Calculated properties

GGA-PBEsol gives CHf3O2 [I4/mmm, no. 139] a volume of the conventional unit cell of 141.6 Å³ and a number of formula units Z of 2.
optB88-vdW gives Cl4Zr [P2/c, no. 13] a volume of the conventional unit cell (Z = 2) of 273.7 Å³ and a volume per atom of 27.37 Å³.
SevenNet-l3i5 (machine-learned potential) gives Al2Co10Mo2NbTa [Imm2, no. 44] a volume of the conventional unit cell of 393.8 Å³, a number of formula units Z of 2 and a volume per atom of 12.31 Å³.
MACE-MPA-0 (machine-learned potential) gives PbCdSSe [R3m] a volume of the conventional unit cell (hexagonal axes) of 302.3 Å³ and a number of formula units Z of 3.
r2SCAN+rVV10 predicts that MoSe6SnTa [P3m1, no. 156] has a volume of the conventional unit cell (Z = 1) of 206.4 Å³ and a volume per atom of 22.93 Å³.
HSE gives delafossite-type CuN2Nb a volume of the conventional unit cell (hexagonal axes) of 147.8 Å³ and a number of atoms in the cell of 12.
SevenNet-l3i5 (machine-learned potential) predicts that AgAlCuPt [Pmmm, no. 47] has a volume of the conventional unit cell of 59.03 Å³ and a number of atoms in the cell of 4.
optB88-vdW predicts that 1T-HfSe2 [P-3m1] has a volume of the conventional unit cell (Z = 1) of 76.90 Å³.
AM05 gives CoRu3 [R-3m, no. 166] (remark: doubtful) a volume of the conventional unit cell (hexagonal axes) of 150.0 Å³ and a number of formula units Z of 3.
r²SCAN predicts that Zn2SiO4 [I-42m] has a volume of the conventional unit cell of 172.7 Å³ and a number of atoms in the cell of 14.
PET-MAD-S 1.6+D3(BJ) (machine-learned potential) predicts that Al5GaP6 [P3m1, no. 156] has a volume of the conventional unit cell of 243.1 Å³ and a number of atoms in the cell of 12.
r2SCAN+D4 gives AcGeTe4 [Pmn2_1, no. 31] a volume of the conventional unit cell of 390.6 Å³ and a number of formula units Z of 2.
r2SCAN+SOC gives NbPd2 [Immm] a volume of the conventional unit cell of 93.49 Å³, a number of atoms in the cell of 6 and a volume per atom of 15.58 Å³.
r²SCAN gives Ni6ScZr5 [Immm, no. 71] a volume of the conventional unit cell of 388.1 Å³ and a number of atoms in the cell of 24.
r²SCAN predicts that InN has a volume of the conventional unit cell (Z = 2) of 62.55 Å³ and a volume per atom of 15.64 Å³.
HSE predicts that As3NaZn4 [P4/mmm, no. 123] has a volume of the conventional unit cell (8 atoms) of 169.0 Å³.